Calculated properties

According to r2SCAN, harmonic, AgPd2MgCa3 (Cmcm, no. 63) has a ratio of the lowest phonon gap's upper edge to its lower (1 if there is no gap) by r2SCAN of 1.09, a zero-point energy by r2SCAN of 24.8 meV per atom and a vibrational entropy at 298 K by r2SCAN of 274.4 J/(mol K). According to r2SCAN, harmonic, Zr2CN4 (P-3m1, no. 164) has a ratio of the lowest phonon gap's upper edge to its lower (1 if there is no gap) by r2SCAN of 1.16, a zero-point energy by r2SCAN of 93.5 meV per atom and a vibrational entropy at 298 K by r2SCAN of 116.2 J/(mol K). At the r2SCAN, harmonic level, ZrMoBN (Cmcm) shows a ratio of the lowest phonon gap's upper edge to its lower (1 if there is no gap) by r2SCAN of 1.37, a zero-point energy by r2SCAN of 71.2 meV per atom and a vibrational entropy at 298 K by r2SCAN of 65.2 J/(mol K). According to r2SCAN, harmonic, ZnPd3Hf2 (P4mm, no. 99) has a ratio of the lowest phonon gap's upper edge to its lower (1 if there is no gap) by r2SCAN of 1, a zero-point energy by r2SCAN of 23.2 meV per atom and a vibrational entropy at 298 K by r2SCAN of 238.2 J/(mol K). As measured, Sc2O2S (P63/mmc) has a standard entropy of 90.8 J/(mol K) (hexagonal, 298 K). At the r2SCAN, harmonic level, scandium oxysulfide (Sc2O2S) (P6_3/mmc, no. 194) shows a ratio of the lowest phonon gap's upper edge to its lower (1 if there is no gap) by r2SCAN of 1, a zero-point energy by r2SCAN of 62.1 meV per atom and a vibrational entropy at 298 K by r2SCAN of 90.0 J/(mol K). According to harmonic phonons (r2SCAN, with PBEsol+U's Born charges), Sn16MgCu12Ca3O48 (Fmm2, no. 42) (element: Mg) has a ratio of the lowest phonon gap's upper edge to its lower (1 if there is no gap) by r2SCAN of 1.05, a zero-point energy by r2SCAN of 65.2 meV per atom, a vibrational entropy at 298 K by r2SCAN of 1576 J/(mol K), a harmonic heat capacity at 298 K by r2SCAN of 1536 J/(mol K), a mean frequency of Mg's vibrations by r2SCAN of 198 cm⁻¹ and a mean force constant of Mg by r2SCAN of 78 N/m. Measurements on ZnTe (zincblende, F-43m) find a standard entropy of 79 J/(mol K) (298 K). According to r2SCAN+rVV10, harmonic, zinc telluride (ZnTe) (P6_222, no. 180) has a ratio of the lowest phonon gap's upper edge to its lower (1 if there is no gap) by r2SCAN of 1.05, a zero-point energy by r2SCAN of 22.3 meV per atom and a vibrational entropy at 298 K by r2SCAN of 84.2 J/(mol K).